Simulation summary

monoclinic BaIn₄Bi₂ (space group C2/m); AM05 (remark: doubtful: it includes the strain energy of another functional's geometry); formation energy per atom: -0.2 eV atom⁻¹